| Formula | Symmetry | System | Method | Calculated smallest direct gap [eV] | Median energy of the optical transitions [eV] |
|---|---|---|---|---|---|
| Ag2HgSiS4 | Pmn2_1 | biaxially strained by -1.5% in the (001) plane | PBE0 | 2.433 | 7.437 |